First-principles data

K3SiTe3 in #12 by r2SCAN+rVV10 => mean on site force constant (K) 25 N/m, mean on site force constant (Si) 191 N/m, mean on site force constant (Te) 77 N/m
K5CoPoO2 in #123 by r2SCAN + SOC => orbital moments (spins along c, O) -0.001 μB, orbital moments (spins along a, Co) 0.065 μB, orbital moments (spins along a, O) 0.002 μB
InPSe2S2 in #1 by r2SCAN+rVV10 => shear modulus 13.4 GPa, Young's modulus 34.1 GPa, Poisson ratio 0.27, density 3.93 g/cm³, hydrostatic bulk modulus 24.4 GPa, universal anisotropy index 2.3
Na3Sr2TaS6 in #12 by r2SCAN + SOC => valence spin splitting 0.00 meV, valence spin splitting coefficient α 0.00 eV Å, conduction spin splitting 0.00 meV, conduction spin splitting coefficient α 0.00 eV Å
SrMg2Sn4 in #15 by DFT-r2SCAN => field gradient Vzz (Sr) -2.29 ×10²¹ V/m², field gradient's asymmetry (Sr) 0.90, quadrupole coupling size (Sr) 16.9 MHz, highest NQR line (Sr) 2.62 MHz, field gradient Vzz (Mg) -0.54 ×10²¹ V/m², field gradient's asymmetry (Mg) 0.72
glassy Si–B–Zr–O (21.1 at.% Si, 11.3 at.% B, 2.8 at.% Zr and 64.8 at.% O) by r2SCAN+rVV10 (remark: a learned potential made the glass) => electronic dielectric constant 2.26, static dielectric constant 4.22
Ir(001) on BaO-ended BaTiO3(001) (cubic perovskite structure) by r2SCAN+rVV10 (remark: the interface didn't stay intact; this method failed a lab check: a work of adhesion's change between two substrates) => work of separation 1.17 J/m², work of adhesion (at most twice the metal's surface energy) 1.17 J/m², contact angle 132 degrees
Ca3Mg3Zn2 in #189 by DFT-r2SCAN => bulk modulus 32 GPa